DFT results

triclinic RbNpH<sub>2</sub>Cl<sub>8</sub> (P-1) was studied in r²SCAN+rVV10 shifted to the HSE06 gap, where its refractive index extrapolated to infinite wavelength equals 1.73, its ion-clamped dielectric constant equals 3.01, its refractive index at 589 nm equals 1.79, its long-wavelength birefringence equals 0.060, its birefringence at a wavelength of 589 nm equals 0.072 and its lowest photon energy with direct absorption coefficient α<sub>dir</sub> ≥ 1 μm⁻¹ equals 3.50 eV.
Within r²SCAN shifted to the HSE06 gap, BaGaNbO5 (C2/c) is found to have a refractive index extrapolated to infinite wavelength of 2.02, an ion-clamped dielectric constant of 4.07, a refractive index at 589 nm of 2.07, a long-wavelength birefringence of 0.038, a birefringence at a wavelength of 589 nm of 0.043 and an Abbe's number of 26.
Within r²SCAN+rVV10 shifted to the HSE06 gap, monoclinic Cu(O<sub>2</sub>)F<sub>3</sub> (P2/m) is found to have a refractive index extrapolated to infinite wavelength of 2.99, an ion-clamped dielectric constant of 8.94, a long-wavelength birefringence of 1.317, a birefringence at a wavelength of 589 nm of 2.834, a lowest photon energy with direct absorption coefficient α<sub>dir</sub> ≥ 1 μm⁻¹ of 0.88 eV and a calculated onset energy in excess of the band gap E<sub>g</sub> of 0.01 eV.
C7H4N2O2 (P212121) was studied in r²SCAN+rVV10 shifted to the HSE06 gap, where its refractive index extrapolated to infinite wavelength equals 1.87, its ion-clamped dielectric constant equals 3.49, its refractive index at 589 nm equals 1.95, its long-wavelength birefringence equals 0.083, its birefringence at a wavelength of 589 nm equals 0.104 and its Abbe's number equals 12.